Formula; Symmetry; Theory; Result
barium indium germanide BaIn2Ge2; P-3m1, #164; DFT (PBEsol); cell volume V (5 atoms) 138.1 Å³
zirconium ruthenium antimonide Zr5RuSb3; P6_3/mcm, #193; DFT (PBE); "cell volume V 386.1 Å³; number of atoms in the cell 18"
SiSn; Cm, #8; r2SCAN meta-GGA; "cell volume V 705.7 Å³; number of atoms in the cell 24; volume per atom 29.41 Å³"
Ag-Ni-Sn compound Ag7Ni2Sn3; P3m1, #156; PET-OMat-S (machine-learned potential); "cell volume V (12 atoms) 225.2 Å³; volume per atom 18.77 Å³"
strontium lead oxide Sr3PbO4; Amm2, #38; vdW-DF2; "cell volume V (Z = 2) 298.0 Å³; volume per atom 18.62 Å³"
potassium thallium scandium fluoride KTl2Sc3F12; R-3m, #166; r2SCAN meta-GGA; "cell volume V (hexagonal axes) 936.4 Å³; number of atoms in the cell 54; volume per atom 17.34 Å³"
Rh-Al compound Rh7Al; Fm-3m, #225; GFN1-xTB (tight binding); "cell volume V 432.7 Å³; number of atoms in the cell 32"
SnGe2SiO8; P-4; PET-MAD-S 1.6 (machine-learned potential); "cell volume V 201.4 Å³; number of formula units Z 1; volume per atom 16.78 Å³"
Nb-Mo-Pt compound Nb2MoPt; Immm, #71; HSE06 hybrid DFT; "cell volume V 132.0 Å³; number of atoms in the cell 8; volume per atom 16.50 Å³"
cesium cobalt iron oxide Cs3CoFeO5; Cmc2_1, #36; r2SCAN+U; cell volume V (40 atoms) 855.2 Å³
ZnCdC2O6; R-3, #148; PET-MAD-S 1.6 (machine-learned potential); "cell volume V (hexagonal axes) 310.5 Å³; number of formula units Z 3"
chalcopyrite BeSnAs2; -; r2SCAN meta-GGA; cell volume V (16 atoms) 355.8 Å³
tungsten indium oxide WInO4; P2_1/c, #14; r2SCAN+rVV10; "cell volume V 143.6 Å³; number of formula units Z 2"
Sb2Te3; R-3m, #166; DFT-LDA; cell volume V (hexagonal axes, Z = 3) 470.4 Å³
ZrAgIn2; P4/mmm; TM; "cell volume V (Z = 1) 81.16 Å³; volume per atom 20.29 Å³"
CuPt-ordered InGaSb2; -; MACE-MPA-0+D3(BJ) (machine-learned potential); "cell volume V (hexagonal axes) 380.7 Å³; number of formula units Z 3"
antiperovskite Sc3InN; Pm-3m, #221; r2SCAN meta-GGA; "cell volume V 88.40 Å³; number of atoms in the cell 5"
SrCa2TeN4; Pmn2_1, #31; HSE06 hybrid DFT; cell volume V (Z = 2) 292.9 Å³
indium gallium arsenide In2GaAs3; P3m1, #156; DFT (PBE); "cell volume V 166.2 Å³; number of formula units Z 1; volume per atom 27.70 Å³"
L21 Ru2MnGa; -; rev-vdW-DF2; "cell volume V 211.2 Å³; number of atoms in the cell 16"
Ag3Cu3Sn2; Pm; PET-OMAD-S (machine-learned potential); cell volume V (Z = 1) 128.6 Å³
Tl2CrFCl3; Immm; HSE06 hybrid DFT; "cell volume V 360.3 Å³; number of formula units Z 2"
barium magnesium fluoride BaMg2F6; P4/mmm, #123; r2SCAN meta-GGA; cell volume V (9 atoms) 129.8 Å³
Ni3AlSn; P4/nmm; r2SCAN meta-GGA; cell volume V (Z = 2) 133.1 Å³
Nb-V-In compound NbV2In; Ama2, #40; PET-OMat-S (machine-learned potential); cell volume V (Z = 4) 267.9 Å³
Ti5Co2Zn4; Pbam; r2SCAN meta-GGA; "cell volume V 317.5 Å³; number of formula units Z 2; volume per atom 14.43 Å³"
CuTlTe2; I-42d; DFT (PBEsol); "cell volume V 489.7 Å³; number of formula units Z 4"
hafnium bismuth arsenide Hf2BiAs; R-3m, #166; DFT-LDA; "cell volume V (hexagonal axes) 258.8 Å³; number of atoms in the cell 12"
niobium tungsten titanium carbide NbWTi2C4; R3m, #160; r2SCAN meta-GGA; "cell volume V (hexagonal axes) 251.2 Å³; number of formula units Z 3"
SiGeC2; P3m1, #156; SevenNet-l3i5 (machine-learned potential); "cell volume V 181.5 Å³; number of atoms in the cell 16"
copper technetium bromide CuTcBr6; C2/m, #12; r2SCAN+U+rVV10; cell volume V (16 atoms) 429.8 Å³
MgPb2Sn2Te5; R3m; DFT (PBEsol); "cell volume V (hexagonal axes) 931.2 Å³; number of formula units Z 3"